DFT (LDA) run on orthorhombic Cs4H3Br in Pmmm, #47 finished: cell volume V = 271.1 Å³, number of formula units Z = 1
DFT-PBEsol run on AlB2-type BaGa2 finished: cell volume V = 83.35 Å³, number of atoms in the cell = 3, volume per atom = 27.78 Å³
DFT-r2SCAN run on V4ReMo3 in Fmmm finished: cell volume V = 456.5 Å³, number of atoms in the cell = 32
r2SCAN+rVV10 run on TiTe4 in P4/mcc finished: cell volume V = 292.6 Å³, number of formula units Z = 2
r2SCANh run on Zn10Si9As4P12Te4 in I-4 finished: cell volume V (Z = 2) = 1635 Å³
TM run on hexagonal Zr2CSb in P63/mmc, #194 finished: cell volume V (Z = 2) = 141.0 Å³
DFT-PBE run on orthorhombic Ba2FeAs2 in Ibam, #72 finished: cell volume V = 601.0 Å³, number of formula units Z = 4
PET-OMat-S (machine-learned potential) run on triclinic Ag3Ga2FeSeS5 in P1, #1 finished: cell volume V (24 atoms) = 537.0 Å³, volume per atom = 22.37 Å³
PET-OMat-S (machine-learned potential) run on trigonal Ga6P5N in P31m, #157 finished: cell volume V (12 atoms) = 228.7 Å³
SevenNet-0 (machine-learned potential) run on rhombohedral NaNCO in R3m, #160 finished: cell volume V (hexagonal axes, 12 atoms) = 176.8 Å³, volume per atom = 14.73 Å³
MACE-MPA-0 (machine-learned potential) run on monoclinic MnCoPt6Ni6 in Cm, #8 finished: cell volume V (Z = 2) = 377.2 Å³
rSCAN run on cubic RbCdBr3 in Pm-3m, #221 finished: cell volume V (5 atoms) = 167.2 Å³, volume per atom = 33.43 Å³
PBE+D3(BJ) run on ScB3N4 in Pmm2 finished: cell volume V (Z = 1) = 80.02 Å³
DFT-r2SCAN run on La2Ir2Si2C in C2/m finished: cell volume V = 268.1 Å³, number of formula units Z = 2
rVV10 run on NbSeS in Cm finished: cell volume V (12 atoms) = 255.7 Å³
vdW-DF3-opt2 run on trigonal SrCa2N2 in P-3m1, #164 finished: cell volume V = 91.43 Å³, number of formula units Z = 1
PBE+U run on HoCrTeO6 in P-31c finished: cell volume V = 226.6 Å³, number of atoms in the cell = 18, volume per atom = 12.59 Å³
DFT-PBEsol run on trigonal MoPd2Au2 in P-3m1, #164 finished: cell volume V = 78.39 Å³, number of formula units Z = 1
DFT-PBEsol run on trigonal BaMgAg2As2O8 in P-3, #147 finished: cell volume V = 188.0 Å³, number of atoms in the cell = 14
DFT-r2SCAN run on orthorhombic YPaPoO6 in Cmcm, #63 finished: cell volume V = 472.0 Å³, number of formula units Z = 4
PET-MAD-S 1.6+D3(BJ) (machine-learned potential) run on monoclinic ZrSnS4 in P2/m, #10 finished: cell volume V (6 atoms) = 138.0 Å³, volume per atom = 23.00 Å³
DFT-r2SCAN run on rhombohedral SrCoF6 in R-3, #148 finished: cell volume V (hexagonal axes) = 284.6 Å³, number of formula units Z = 3
DFT-r2SCAN run on tetragonal La4CoIr3Ge4 in I-42m, #121 finished: cell volume V (Z = 2) = 525.5 Å³
DFT-PBEsol run on orthorhombic LiFeSeS in I212121, #24 (remark: not the ground state; doubtful) finished: cell volume V (Z = 4) = 302.0 Å³, volume per atom = 18.87 Å³
DFT-r2SCAN run on cubic Zn3Al in Pm-3m, #221 finished: cell volume V (Z = 1) = 59.40 Å³
DFT (LDA) run on rhombohedral RbYSeTe in R3m, #160 finished: cell volume V (hexagonal axes) = 379.0 Å³, number of atoms in the cell = 12
DFT-r2SCAN run on trigonal ordered Sn0.4375Ge0.4375Si0.125 in P3m1, #156 finished: cell volume V = 441.3 Å³, number of atoms in the cell = 16
PBE+U run on monoclinic Co2NiAs2O8 in P21/c, #14 finished: cell volume V (Z = 2) = 317.7 Å³, volume per atom = 12.22 Å³
HSE06+D3 run on trigonal Mg7Ga8SnSe12S8 in P3m1, #156 finished: cell volume V = 778.0 Å³, number of formula units Z = 1
DFT-r2SCAN run on tetragonal SrTaN2 in P4/nmm, #129 finished: cell volume V = 126.8 Å³, number of formula units Z = 2
LAK run on CaNi3Al2 in P6/mmm finished: cell volume V (Z = 1) = 92.53 Å³, volume per atom = 15.42 Å³
MACE-MPA-0 (machine-learned potential) run on SrNbAsO6 in P312 finished: cell volume V = 126.7 Å³, number of formula units Z = 1